Re<sub>2</sub>SSe<sub>2</sub>Te (P3m1) by LDA -> unit cell volume 116.6 Å³, number of atoms in the cell 6
YbAgSb (Pnma) by r2SCAN+rVV10 -> unit cell volume (Z = 4) 285.7 Å³
MgInSi (P-3m1) by r²SCAN -> unit cell volume (6 atoms) 145.4 Å³
Zr4CoP (P4/mcc) by r²SCAN -> unit cell volume (Z = 2) 222.7 Å³
GaBiSe<sub>2</sub> (C2/m) by r²SCAN -> unit cell volume 209.7 Å³, number of formula units Z 2
Li<sub>2</sub>NbOsO<sub>6</sub> (R-3) by MACE-MPA-0 (machine-learned potential) -> unit cell volume (hexagonal axes, 30 atoms) 324.8 Å³
Y<sub>2</sub>O<sub>2</sub>(O<sub>2</sub>) (C2/m) by PBE0 -> unit cell volume 153.7 Å³, number of formula units Z 2
MgPb<sub>2</sub>SnTe<sub>2</sub>S<sub>2</sub> (P2/m) by PET-OMat-S (machine-learned potential) -> unit cell volume 230.1 Å³, number of atoms in the cell 8
LiV<sub>8</sub>O<sub>12</sub> (Cc) by r2SCAN+U -> unit cell volume 893.8 Å³, number of formula units Z 4, volume per atom 10.64 Å³
FrLiMgI<sub>4</sub> (Ama2) by r²SCAN -> unit cell volume 1325 Å³, number of formula units Z 4
AgRhGeS4 (Imma) by GGA-PBEsol -> unit cell volume 513.2 Å³, number of formula units Z 4
VMnCo<sub>3</sub>Al (P3m1) by r²SCAN -> unit cell volume 70.26 Å³, number of atoms in the cell 6, volume per atom 11.71 Å³
La<sub>3</sub>SnO<sub>2</sub> (I4/mmm) by r²SCAN -> unit cell volume (Z = 2) 284.2 Å³, volume per atom 23.68 Å³
Mg<sub>3</sub>ZnO<sub>4</sub> (C2/m) by rigid-ion Morse (force field) -> unit cell volume 150.5 Å³, number of formula units Z 2
Y<sub>2</sub>RuZnB (P4/mmm) by MACE-MPA-0 (machine-learned potential) -> unit cell volume (Z = 1) 102.3 Å³, volume per atom 20.45 Å³
Ta<sub>4</sub>GaC<sub>3</sub> (P6<sub>3</sub>/mmc) by r²SCAN -> unit cell volume (16 atoms) 202.9 Å³
CdHg<sub>5</sub>Se<sub>3</sub>Te<sub>3</sub> (P3m1) by PET-OMAD-S (machine-learned potential) -> unit cell volume (12 atoms) 379.7 Å³
HfTi<sub>2</sub>O<sub>6</sub> (P-3m1) by GGA-PBEsol -> unit cell volume 86.53 Å³, number of atoms in the cell 9
Ca<sub>2</sub>Zn<sub>7</sub>Cu<sub>5</sub>Ge<sub>4</sub> (Fmm2) by HSE -> unit cell volume 1177 Å³, number of formula units Z 4
ordered PuBr<sub>0.5</sub>Cl<sub>1.5</sub> (C2/m) by r2SCAN+U -> unit cell volume 812.4 Å³, number of atoms in the cell 24
Ga5NP3As (Imm2) by r²SCAN -> unit cell volume (Z = 2) 372.6 Å³
Ga<sub>8</sub>SbBr<sub>8</sub>Cl<sub>7</sub> (P2) by rev-vdW-DF2 -> unit cell volume (Z = 1) 721.7 Å³
Y2LuAlO (P4/mmm) by MACE-MPA-0 (machine-learned potential) -> unit cell volume 105.4 Å³, number of formula units Z 1
YAgTe<sub>2</sub> (P-42<sub>1</sub>m) by GGA-PBEsol -> unit cell volume 224.0 Å³, number of formula units Z 2
NaSiB<sub>3</sub> (R-3m) by r2SCAN+rVV10 -> unit cell volume (hexagonal axes, 30 atoms) 351.3 Å³
RuNiSi<sub>2</sub> (P2<sub>1</sub>) by GGA-PBE -> unit cell volume 98.48 Å³, number of atoms in the cell 8, volume per atom 12.31 Å³
Na<sub>6</sub>SiO (P-6m2) by GGA-PBEsol -> unit cell volume (Z = 1) 176.0 Å³
ordered WS<sub>1.5</sub>Se<sub>0.5</sub> (P2<sub>1</sub>/m) by PET-OMat-S+D3(BJ) (machine-learned potential) -> unit cell volume 219.1 Å³, number of atoms in the cell 12
Cu<sub>3</sub>TaSe<sub>2</sub>Te<sub>2</sub> (Cmm2) by GGA-PBEsol -> unit cell volume 377.8 Å³, number of formula units Z 2
α-Ga2O3 (R-3c) by HSE -> unit cell volume (hexagonal axes) 288.9 Å³, number of formula units Z 6
Si<sub>3</sub>C<sub>2</sub> (Cm) by PET-OMAD-S (machine-learned potential) -> unit cell volume (20 atoms) 235.6 Å³
silicon(IV) oxide (I-42d) by r2SCAN+D3(BJ) -> unit cell volume 173.6 Å³, number of formula units Z 4, volume per atom 14.47 Å³